{"compound": "NbRu2Ti", "space_group": "P4/mmm, No. 123", "method": "PET-OMAD-S (machine-learned potential)", "formation energy from the elements [eV atom⁻¹]": -0.5}
{"compound": "TaW3SSe7", "space_group": "P3m1", "method": "v2-sregTM", "mean density of states in a window of roughly ±0.4 eV centred on E_F [states/eV per atom]": 0.202}
{"compound": "amorphous 68GeO2·22TiO2·10SiO2", "method": "r2SCAN with HSE06's shift", "remark": "a learned potential made the glass", "computed Tauc-plot optical bandgap [eV]": 4.901, "n (λ = 633 nm)": 1.714}
{"compound": "MnSi3Ta4", "space_group": "I4/mcm, No. 140", "method": "r2SCAN", "main component V_zz of the EFG tensor at Ta [×10²¹ V/m²]": 9.46, "EFG asymmetry (Ta)": 0.78, "Ta quadrupolar coupling constant C_Q (absolute value) [MHz]": 725, "highest Ta NQR frequency [MHz]": 145, "main component V_zz of the EFG tensor at Mn [×10²¹ V/m²]": -5.27, "EFG asymmetry (Mn)": 0.20}
{"compound": "thorium monophosphide", "space_group": "Fm-3m, No. 225", "method": "r2SCAN", "Fermi-level density of states [per eV per atom]": 0.60}
{"compound": "ordered Hg0.2Mg0.8S", "space_group": "I-4, No. 82", "method": "HSE12", "computed band gap [eV]": 3.8}
{"compound": "GaIn6N7", "space_group": "R-3, No. 148", "method": "r2SCAN", "formation energy from the elements [eV atom⁻¹]": 0.1}
{"compound": "strontium hydride bromide", "space_group": "P4/nmm, No. 129", "system": "p-type transport", "method": "HSE06 + spin-orbit coupling", "(S²σ/τ)_max at room temperature [×10¹⁰ W/(m K² s)]": 16, "(S²σ/τ)_max at T = 600 K [×10¹⁰ W/(m K² s)]": 36, "(S²σ/τ)_max at T = 900 K [×10¹⁰ W/(m K² s)]": 51}
{"compound": "aluminum nitride", "system": "yttrium-germanium pair (Y_Al–Ge_Al)", "method": "HSE06", "remark": "the host may rearrange around Ge_Al–Y_Al(-2); some electrons of Ge_Al–Y_Al(-2) may be the host's own; a lower state of Ge_Al–Y_Al(-2) may be missing", "pair binding energy ((Ge_Al–Y_Al)^-2 from Ge_Al^-1 + Y_Al^0 + e⁻, isolated defects minus complex) [eV]": 0.41}
{"compound": "cesium tin iodide", "space_group": "Cmcm, No. 63", "method": "GW (G0W0 from r2SCAN)", "computed band gap [eV]": 2.9}
{"compound": "Hf2N3Y2", "space_group": "C2/m, No. 12", "system": "vacancy-mediated nitrogen self-diffusion, path: the easiest that leads in all three directions", "method": "r2SCAN on a learned potential's paths", "migration energy for three-dimensional diffusion [eV]": 3.52}
{"compound": "(11-20)-oriented Co3MnV2 surface", "space_group": "P-3m1, No. 164", "method": "r2SCAN+rVV10", "specific surface energy [J/m2]": 2.9}
{"compound": "MnPd15Sb4", "space_group": "P4/mmm, No. 123", "method": "r2SCAN", "N(E_F) with SOC [per eV per atom]": 0.41}
{"compound": "Ba3Cr2O9Zr", "space_group": "C2, No. 5", "method": "r2SCAN+U", "stiffness matrix element C44 [GPa]": 96.2, "stiffness matrix element C55 [GPa]": 99.9, "stiffness matrix element C66 [GPa]": 104, "stiffness matrix element C15 [GPa]": -2.3, "stiffness matrix element C25 [GPa]": 17.1, "stiffness matrix element C35 [GPa]": 5.7}
{"compound": "(100)-oriented C2H10AlB5N2O10 surface", "space_group": "Pc, No. 7", "system": "terminated by H over OH2, from the bulk band edges", "method": "HSE06", "surface electron affinity (EA) [eV]": 0.1}
{"compound": "BaMg6Zn4", "space_group": "P-6m2, No. 187", "method": "r2SCAN", "computed band gap [eV]": 0.0}